[r2SCAN meta-GGA] Ca3Ni4Ge4 in I-43m: states at the Fermi level per eV per atom of its element (Ca 3d) = 0.41, states at the Fermi level per eV per atom of its element (Ni 3d) = 0.92, states at the Fermi level per eV per atom of its element (Ge 4s) = 0.024, states at the Fermi level per eV per atom of its element (Ge 4p) = 0.57
[HSE06 hybrid DFT] PmNpO4 in P4/mbm (remark: 4f levels left out): calculated band gap = 2.8 eV
[r2SCAN+U] Cu2CoF9 in C2/m: gap slope with pressure = 21.0 meV/GPa, calculated gap slope with log volume = -2.42 eV, calculated least direct gap slope with log volume = -2.34 eV, log moment slope with log volume = 0.06, hydrostatic bulk modulus = 115 GPa
[HSE06 hybrid DFT] BaAgVTe3 (010) in P21/m, t_film = 8.5 Å: surface ionization energy = 5.0 eV
[PET-OMat-S+D3(BJ) (machine-learned potential)] V2O5 in P-1, under uniaxial strain of +2% in the [100] direction: lowest optical phonon at the zone centre (negative if imaginary) = 69.79 cm⁻¹
[r2SCAN meta-GGA] Au3In2Sb in Cmcm: quadrupole coupling size (Sb) = 109 MHz, highest NQR line (Sb) = 32.6 MHz
[SevenNet-l3i5 (machine-learned potential)] K3H2F in Immm: shear modulus (Hill average) = 13.41 GPa, Young's modulus (Hill average) = 33.32 GPa, Poisson's ratio (Hill average) = 0.242, longitudinal speed of sound in a polycrystal = 4.726 km/s, transverse speed of sound in a polycrystal = 2.757 km/s, elastic Debye temperature = 326.4 K
[r2SCAN+rVV10 with HSE06 band edges] P21/c ZnAs2(010)/Pnnm CaCl2(100) interface: valence offset (film less substrate) = 3.84 eV, conduction offset (film less substrate) = -2.32 eV
[r2SCAN meta-GGA] Sr5Ca3Si4 in Pm: mean electron mass = 0.27 m_e
[r2SCAN+rVV10] SnIrSe4 in C2/m: states at the Fermi level per eV per atom of its element (Sn 5s) = 0.013, states at the Fermi level per eV per atom of its element (Sn 5p) = 0.064, states at the Fermi level per eV per atom of its element (Ir 5d) = 0.89, states at the Fermi level per eV per atom of its element (Se 4p) = 0.68
[r2SCAN meta-GGA] LaCrO4(OH) in P21/c: energy above hull = 0.0 meV/atom, cohesive energy = 5.40 eV/atom, density = 4.31 g/cm³
[PET-OMat-S (machine-learned potential)] NiCuIn in F-43m: bulk modulus = 94 GPa
[PBE0] CuBiO2 in P21/m, -2.25% (001) biaxial strain (remark: doubtful: the step to a band edge, which was taken from another method's bands, may not hold here): calculated band gap = 2.4 eV
[HSE06 hybrid DFT] Ba3LaYS6 in R-3c: calculated band gap = 3.1 eV
[a dielectric-dependent hybrid + SOC] YScO3/K0.5Na0.5Ta0.25Nb0.75O3 on SrTiO3(001): hole barrier from the first layer into the second = -0.132 eV, calculated first layer's gap = 6.835 eV, calculated second layer's gap = 3.276 eV
[r2SCAN meta-GGA] Sr2PdPt3Ge4 in P-4m2: nearest neighbours (Pt–Ge) = 2.53 Å, nearest neighbours (Pd–Ge) = 2.54 Å, nearest neighbours (Sr–Ge) = 3.32 Å